Computed values

Cu2MgSiTe4 (space group I-42m, No. 121), Mg_Cu defect, under the most favorable growth conditions for the defect / r2SCAN+rVV10 with HSE06 band edges (remark: further charges may be stable) / defect formation energy with EF halfway between the VBM and CBM 0.85 eV